- CaCdZn$_{2}$S$_{4}$ in Amm2, #38: DFT-r2SCAN static dielectric constant 8.6
- C$_{4}$H$_{8}$Br$_{2}$CdN$_{8}$ in P2$_{1}$/c, #14: r²SCAN and r²SCAN+rVV10 static dielectric constant 5.7
- YAlIn$_{2}$N$_{4}$ in P$\bar{4}$2m, #111: DFT-r2SCAN static dielectric constant 11.3
- TlAgSe in Pnma, #62: DFT-r2SCAN static dielectric constant 43.4